First-principles data

Rb4K3F8 (space group C2/m) | DFT-r2SCAN | intraband plasma frequency: 0.46 eV | root-mean-square Fermi velocity: 0.36 ×10⁵ m/s | product of electrical resistivity ρ and carrier mean free path λ: 97.8 ×10⁻¹⁶ Ω m² | lowest plasma frequency ωp: 0.37 eV | largest principal plasma frequency: 0.59 eV | ρλ product along the best axis: 72.8 ×10⁻¹⁶ Ω m²
V2Rh3Ir3 (space group Pm) | DFT-r2SCAN | intraband plasma frequency: 4.84 eV | root-mean-square Fermi velocity: 5.31 ×10⁵ m/s | product of electrical resistivity ρ and carrier mean free path λ: 11.6 ×10⁻¹⁶ Ω m² | lowest plasma frequency ωp: 4.66 eV | largest principal plasma frequency: 5.12 eV | ρλ product along the best axis: 9.85 ×10⁻¹⁶ Ω m²
MgCoIn4 (space group Pmma) | DFT-r2SCAN | intraband plasma frequency: 3.62 eV | root-mean-square Fermi velocity: 5.46 ×10⁵ m/s | product of electrical resistivity ρ and carrier mean free path λ: 22.8 ×10⁻¹⁶ Ω m² | lowest plasma frequency ωp: 3.00 eV | largest principal plasma frequency: 4.41 eV | ρλ product along the best axis: 15.4 ×10⁻¹⁶ Ω m²
Sc3ZnN (space group Imma) | DFT-r2SCAN | intraband plasma frequency: 0.82 eV | root-mean-square Fermi velocity: 2.11 ×10⁵ m/s | product of electrical resistivity ρ and carrier mean free path λ: 164 ×10⁻¹⁶ Ω m² | lowest plasma frequency ωp: 0.65 eV | largest principal plasma frequency: 0.97 eV | ρλ product along the best axis: 128 ×10⁻¹⁶ Ω m²
Mg2ZrFe9 (space group R-3m) | DFT-r2SCAN | intraband plasma frequency: 3.64 eV | root-mean-square Fermi velocity: 3.33 ×10⁵ m/s | product of electrical resistivity ρ and carrier mean free path λ: 16.2 ×10⁻¹⁶ Ω m² | lowest plasma frequency ωp: 3.42 eV | largest principal plasma frequency: 3.74 eV | ρλ product along the best axis: 15.7 ×10⁻¹⁶ Ω m²
Sr3Zn3Al8 (space group Immm) | DFT-r2SCAN | intraband plasma frequency: 3.94 eV | root-mean-square Fermi velocity: 5.93 ×10⁵ m/s | product of electrical resistivity ρ and carrier mean free path λ: 19.9 ×10⁻¹⁶ Ω m² | lowest plasma frequency ωp: 3.59 eV | largest principal plasma frequency: 4.27 eV | ρλ product along the best axis: 17.1 ×10⁻¹⁶ Ω m²
BaYAg10 (space group Pmmm) | DFT-r2SCAN | intraband plasma frequency: 4.54 eV | root-mean-square Fermi velocity: 5.80 ×10⁵ m/s | product of electrical resistivity ρ and carrier mean free path λ: 15.8 ×10⁻¹⁶ Ω m² | lowest plasma frequency ωp: 3.36 eV | largest principal plasma frequency: 6.12 eV | ρλ product along the best axis: 9.98 ×10⁻¹⁶ Ω m²
Y4Ni3Pd (space group Pmm2) | DFT-r2SCAN | intraband plasma frequency: 4.13 eV | root-mean-square Fermi velocity: 4.44 ×10⁵ m/s | product of electrical resistivity ρ and carrier mean free path λ: 13.5 ×10⁻¹⁶ Ω m² | lowest plasma frequency ωp: 2.89 eV | largest principal plasma frequency: 4.95 eV | ρλ product along the best axis: 9.59 ×10⁻¹⁶ Ω m²
MgAgAuGa (space group F-43m) | DFT-r2SCAN | intraband plasma frequency: 7.61 eV | root-mean-square Fermi velocity: 13.3 ×10⁵ m/s | product of electrical resistivity ρ and carrier mean free path λ: 11.5 ×10⁻¹⁶ Ω m²
HfMn10Si2 (space group Cmcm) | DFT-r2SCAN | intraband plasma frequency: 1.67 eV | root-mean-square Fermi velocity: 1.62 ×10⁵ m/s | product of electrical resistivity ρ and carrier mean free path λ: 31.6 ×10⁻¹⁶ Ω m² | lowest plasma frequency ωp: 1.31 eV | largest principal plasma frequency: 1.91 eV | ρλ product along the best axis: 25.1 ×10⁻¹⁶ Ω m²
Nb4GaC2 (space group R-3m) | DFT-r2SCAN | intraband plasma frequency: 4.43 eV | root-mean-square Fermi velocity: 4.97 ×10⁵ m/s | product of electrical resistivity ρ and carrier mean free path λ: 14.1 ×10⁻¹⁶ Ω m² | lowest plasma frequency ωp: 4.39 eV | largest principal plasma frequency: 4.52 eV | ρλ product along the best axis: 13.7 ×10⁻¹⁶ Ω m²
Rb3NaCd2F9 (space group P-3m1) | DFT-r2SCAN | intraband plasma frequency: 0.78 eV | root-mean-square Fermi velocity: 1.43 ×10⁵ m/s | product of electrical resistivity ρ and carrier mean free path λ: 123 ×10⁻¹⁶ Ω m² | lowest plasma frequency ωp: 0.46 eV | largest principal plasma frequency: 0.89 eV | ρλ product along the best axis: 95.4 ×10⁻¹⁶ Ω m²
Ni2Pd6Zn (space group Fmmm) | DFT-r2SCAN | intraband plasma frequency: 5.50 eV | root-mean-square Fermi velocity: 4.48 ×10⁵ m/s | product of electrical resistivity ρ and carrier mean free path λ: 9.34 ×10⁻¹⁶ Ω m² | lowest plasma frequency ωp: 5.14 eV | largest principal plasma frequency: 5.78 eV | ρλ product along the best axis: 8.13 ×10⁻¹⁶ Ω m²
La5Mg8Si8 (space group C2/m) | DFT-r2SCAN | intraband plasma frequency: 1.39 eV | root-mean-square Fermi velocity: 2.54 ×10⁵ m/s | product of electrical resistivity ρ and carrier mean free path λ: 72.5 ×10⁻¹⁶ Ω m² | lowest plasma frequency ωp: 0.91 eV | largest principal plasma frequency: 1.96 eV | ρλ product along the best axis: 41.6 ×10⁻¹⁶ Ω m²
La4IrSe2S (space group P2/m) | r²SCAN+rVV10 | intraband plasma frequency: 2.54 eV | root-mean-square Fermi velocity: 3.36 ×10⁵ m/s | product of electrical resistivity ρ and carrier mean free path λ: 27.2 ×10⁻¹⁶ Ω m² | lowest plasma frequency ωp: 2.03 eV | largest principal plasma frequency: 3.14 eV | ρλ product along the best axis: 18.4 ×10⁻¹⁶ Ω m²
Mg16Al12F (space group Cm) | DFT-r2SCAN | intraband plasma frequency: 3.54 eV | root-mean-square Fermi velocity: 5.51 ×10⁵ m/s | product of electrical resistivity ρ and carrier mean free path λ: 23.5 ×10⁻¹⁶ Ω m² | lowest plasma frequency ωp: 3.40 eV | largest principal plasma frequency: 3.62 eV | ρλ product along the best axis: 22.6 ×10⁻¹⁶ Ω m²
YSc2Ru3 (space group P4/mmm) | DFT-r2SCAN | intraband plasma frequency: 6.71 eV | root-mean-square Fermi velocity: 6.37 ×10⁵ m/s | product of electrical resistivity ρ and carrier mean free path λ: 7.62 ×10⁻¹⁶ Ω m² | lowest plasma frequency ωp: 6.26 eV | largest principal plasma frequency: 6.92 eV | ρλ product along the best axis: 7.19 ×10⁻¹⁶ Ω m²
CaPdAu3 (space group Cmcm) | DFT-r2SCAN | intraband plasma frequency: 4.23 eV | root-mean-square Fermi velocity: 6.27 ×10⁵ m/s | product of electrical resistivity ρ and carrier mean free path λ: 18.6 ×10⁻¹⁶ Ω m² | lowest plasma frequency ωp: 3.78 eV | largest principal plasma frequency: 4.50 eV | ρλ product along the best axis: 16.4 ×10⁻¹⁶ Ω m²
AgCu8Se6 (space group R-3) | DFT-r2SCAN | intraband plasma frequency: 2.44 eV | root-mean-square Fermi velocity: 2.56 ×10⁵ m/s | product of electrical resistivity ρ and carrier mean free path λ: 23.1 ×10⁻¹⁶ Ω m² | lowest plasma frequency ωp: 1.56 eV | largest principal plasma frequency: 2.78 eV | ρλ product along the best axis: 18.5 ×10⁻¹⁶ Ω m²
Ca2Pt3Si5 (space group Ibam) | DFT-r2SCAN | intraband plasma frequency: 3.39 eV | root-mean-square Fermi velocity: 5.28 ×10⁵ m/s | product of electrical resistivity ρ and carrier mean free path λ: 24.1 ×10⁻¹⁶ Ω m² | lowest plasma frequency ωp: 2.99 eV | largest principal plasma frequency: 3.82 eV | ρλ product along the best axis: 19.9 ×10⁻¹⁶ Ω m²